Simulation summary

DFT-r2SCAN run on Al3PdIr2Zr3 [P-62m, No. 189] finished: states at the Fermi level per eV per atom of its element (Zr 4d) = 0.50, states at the Fermi level per eV per atom of its element (Ir 5d) = 0.40, states at the Fermi level per eV per atom of its element (Pd 4d) = 0.12, states at the Fermi level per eV per atom of its element (Al 3p) = 0.31
r2SCAN, corrected for spin-orbit coupling run on PbF2 [Fm-3m, No. 225] finished: formation energy = -2.43 eV per atom; vs experimental value: formation enthalpy = -676.13 kJ/mol (beta)
r2SCAN+rVV10 run on C12H13NOS [P21, No. 4] finished: bulk modulus = 10 GPa
r2SCAN+rVV10 run on C15H18Cl2O [C2, No. 5] finished: hole mass (along b) = 5.5 m_e, hole mass (at 2° from [101]) = 9.9 m_e, hole mass (at 27° from c) = 36 m_e